DFT (r2SCAN) gives B2CrW3 (space group Fmm2, No. 42) an average volume of tungsten atoms by Bader partitioning of 14.1 Å^3, an average volume of chromium atoms by Bader partitioning of 9.6 Å^3 and an average volume of boron atoms by Bader partitioning of 9.2 Å^3.

DFT (r2SCAN) predicts that Er2PbS4 (space group Pnma, No. 62) has an average volume of lead atoms by Bader partitioning of 24.0 Å^3, an average volume of erbium atoms by Bader partitioning of 14.8 Å^3 and an average volume of sulfur atoms by Bader partitioning of 28.8 Å^3.